[GGA-PBEsol] CuAgSb2N4 (space group I-4): volume of the unit cell (Z = 2) = 226.4 Å³, volume per atom = 14.15 Å³
[BEEF-vdW] AgAu2SrGe (space group Imm2, No. 44): unit cell volume = 238.5 Å³, number of atoms in the cell = 10, volume per atom = 23.85 Å³
[MACE-MPA-0 (machine-learned potential)] tau-MnAl (space group P4/mmm) (remark: doubtful: it relaxed to a cell whose proportions differ from the given one's by over 8%): cell volume V (Z = 1) = 26.69 Å³
[GGA-PBEsol] CdZnHf2 (space group P4/mmm, No. 123): volume of the unit cell = 74.97 Å³, number of formula units Z = 1
[r²SCAN] ZrLi2Ag2O4 (space group C2/m, No. 12): unit cell volume = 224.7 Å³, number of formula units Z = 2
[SCAN+rVV10] TaGaBa2O6 (space group P4/mmm, No. 123): volume of the conventional unit cell (Z = 1) = 131.5 Å³, volume per atom = 13.15 Å³
[r²SCAN] Zn4MgO5 (space group I-4m2, No. 119): unit cell volume = 237.0 Å³, number of formula units Z = 2
[optPBE-vdW] AuKF6 (space group R-3m, No. 166): unit cell volume (hexagonal axes, Z = 3) = 373.3 Å³
[HSE] Ga20La12O47Se (space group P1, No. 1): cell volume V = 1032 Å³, number of atoms in the cell = 80, volume per atom = 12.90 Å³
[GGA-PBEsol] TaLi5O5 (space group C2/m, No. 12): unit cell volume (Z = 2) = 212.3 Å³
[BEEF-vdW] K2CdSiSe4 (space group I-42m): unit cell volume (Z = 2) = 463.4 Å³, volume per atom = 28.96 Å³
[r²SCAN] Ni4MnY (space group F-43m, No. 216): cell volume V = 326.6 Å³, number of atoms in the cell = 24